{"formula": "Li2Co(CO3)2·4H2O", "sg": "C2/c", "xc": "r²SCAN+U+rVV10", "energy above hull (E_hull) [meV/atom]": 9, "D_calc [g/cm^3]": 2.32}
{"formula": "Cs5PaS5", "sg": "C2", "xc": "r²SCAN+rVV10", "Cs 5p orbital occupancy per atom": 6.0, "VBM-referenced center of mass of the occupied Cs 5p partial DOS [eV]": -8.13, "Pa 6d orbital occupancy per atom": 2.8, "Pa 5f orbital occupancy per atom": 1.6, "VBM-referenced center of mass of the occupied Pa 5f partial DOS [eV]": -0.73, "S 3p orbital occupancy per atom": 4.9}
{"formula": "rhombohedral SnRb2Te3O12", "sg": "R-3m, #166", "xc": "DFT (r2SCAN)", "Te 5s orbital occupancy per atom": 0.7, "VBM-referenced center of mass of the occupied Te 5s partial DOS [eV]": -9.84, "Te 5p orbital occupancy per atom": 1.3, "VBM-referenced center of mass of the occupied Te 5p partial DOS [eV]": -5.69, "O 2p orbital occupancy per atom": 5.0, "VBM-referenced center of mass of the occupied O 2p partial DOS [eV]": -2.30}
{"formula": "tetragonal La2SrSe2F4", "sg": "I4/mmm, #139", "case": "lattice parameters set to SrLa2S2F4 values", "xc": "DFT (PBEsol)", "calculated bandgap energy [eV]": 1.18}
{"formula": "tetragonal Ni4Mg2C", "sg": "I41/amd, #141", "xc": "PBEsol+DMFT", "maximum long-time d-shell magnetic moment in the paramagnetic phase [μ_B]": 0.077, "largest equal-time local magnetic moment of any d shell [μ_B]": 0.985, "mass enhancement m*/m": 1.289}
{"formula": "MgHgTe2", "sg": "R3m", "case": "interstitial Cd", "xc": "a hydrogen-like model (on r²SCAN+rVV10's band mass)", "remark": "a hydrogen-like estimate", "donor level below the CBM [eV]": 0.01, "ionization energy of the deepest defect level, measured from the nearer band edge [eV]": 0.03}
{"formula": "rhombohedral C18H48Ge5", "sg": "R3, #146", "xc": "r²SCAN+rVV10", "energy above hull (E_hull) [meV/atom]": 69, "energy of cohesion [eV atom⁻¹]": 3.97, "D_calc [g/cm^3]": 1.62}
{"formula": "tetragonal Al2AgCr", "sg": "P4/mmm, #123", "xc": "DFT (r2SCAN)", "Cr 3d orbital occupancy per atom": 5.3, "occupied Cr 3d band centre relative to EF [eV]": -1.82, "Ag 4d orbital occupancy per atom": 9.7, "occupied Ag 4d band centre relative to EF [eV]": -5.90, "Al 3p orbital occupancy per atom": 2.3, "occupied Al 3p band centre relative to EF [eV]": -3.82}